Computed values

* NaNb6O15F [Amm2]: r2SCAN unit-cell volume 592.9 Å³, number of atoms in the cell 46
* tetragonal IrCoGe4 [P4/mmm, No. 123]: r2SCAN+rVV10 unit-cell volume (6 atoms) 94.71 Å³
* hcp Sc [P63/mmc]: PBE unit-cell volume (2 atoms) 49.45 Å³
* tetragonal TaPdGa [I4mm, No. 107]: r2SCAN unit-cell volume (6 atoms) 92.64 Å³
* tetragonal Ag2ZnGa [I-4m2, No. 119]: optB88-vdW unit-cell volume (8 atoms) 138.5 Å³
* ZrTe [P4/nmm]: LDA unit-cell volume 93.36 Å³, number of formula units Z 2
* orthorhombic MgBe2O3 [Imm2, No. 44]: HSE06 unit-cell volume (12 atoms) 98.76 Å³
* Ti2V2GaS8 [Imm2]: PBEsol unit-cell volume 452.8 Å³, number of atoms in the cell 26, volume per atom 17.41 Å³
* cubic Al4Sb3P [P-43m, No. 215]: PBE+D3(BJ) unit-cell volume 213.8 Å³, number of formula units Z 1, volume per atom 26.73 Å³
* CsRbSm2S4 [Pmma]: r2SCAN unit-cell volume 474.4 Å³, number of formula units Z 2
* tetragonal Zr3FeRh2 [P4/mmm, No. 123]: r2SCAN unit-cell volume (Z = 1) 103.8 Å³, volume per atom 17.30 Å³
* orthorhombic LuMn5Al7 [Imm2, No. 44]: r2SCAN unit-cell volume (Z = 2) 399.1 Å³
* zinc-blende cadmium telluride [F-43m, No. 216]: PBE unit-cell volume 291.3 Å³, number of formula units Z 4, volume per atom 36.41 Å³
* trigonal MgCd4ZnSe6 [P3m1, No. 156]: PET-MAD-S 1.6 (machine-learned potential) unit-cell volume 328.5 Å³, number of atoms in the cell 12
* orthorhombic FeCrO3 [Pna2_1, No. 33]: r2SCAN+U unit-cell volume 416.8 Å³, number of formula units Z 8
* rhombohedral ZrNbCN [R3m, No. 160]: PBE unit-cell volume (hexagonal axes) 141.2 Å³, number of atoms in the cell 12
* hexagonal CeNiSn [P6_3/mmc, No. 194]: r2SCAN unit-cell volume 132.0 Å³, number of formula units Z 2, volume per atom 21.99 Å³
* TaNbSe5 [P2/m]: SevenNet-l3i5 (machine-learned potential) unit-cell volume 408.7 Å³, number of formula units Z 2, volume per atom 29.19 Å³
* monoclinic Pt2PdNiSi4 [Pm, No. 6]: PBE unit-cell volume 116.3 Å³, number of formula units Z 1
* La6CuTe5 [C2/m]: r2SCAN+rVV10 unit-cell volume 789.8 Å³, number of formula units Z 2
* tetragonal Sr2Fe2OS2Cl2 [I4/mmm, No. 139]: PBEsol unit-cell volume 332.9 Å³, number of formula units Z 2
* TbCuAs2 [P4/nmm]: r2SCAN unit-cell volume (8 atoms) 149.8 Å³
* InGaAl2P4 [P-42m]: GFN1-xTB (tight binding) unit-cell volume 181.5 Å³, number of atoms in the cell 8
* orthorhombic LaNiSnSi [Cmcm, No. 63]: r2SCAN unit-cell volume (Z = 4) 332.4 Å³
* monoclinic In2MoO5 [P2_1/c, No. 14]: HSE06 unit-cell volume 380.5 Å³, number of formula units Z 4
* Mg4Sn3S7 [Imm2]: r2SCANh unit-cell volume 586.6 Å³, number of atoms in the cell 28
* LiLu2CuTe4 [P21/m]: r2SCAN+rVV10 unit-cell volume (Z = 2) 430.2 Å³
* monoclinic MgCd2Sc6Pb3 [C2/m, No. 12]: HSE06 unit-cell volume (24 atoms) 548.9 Å³
* rhombohedral Rb2Na2HgAs2 [R-3m, No. 166]: PET-MAD-S 1.6 (machine-learned potential) unit-cell volume (hexagonal axes) 754.0 Å³, number of atoms in the cell 21
* monoclinic ordered Hf0.5Zr0.5Cl4 [P2, No. 3]: PBE+D3(BJ) (remark: doubtful) unit-cell volume (10 atoms) 274.2 Å³, volume per atom 27.42 Å³
* tetragonal ThZn2Al2 [I4/mmm, No. 139]: r2SCAN unit-cell volume (10 atoms) 189.5 Å³
* tetragonal SrYGa4 [I-4m2, No. 119]: SevenNet-0 (machine-learned potential) unit-cell volume (12 atoms) 280.6 Å³, volume per atom 23.38 Å³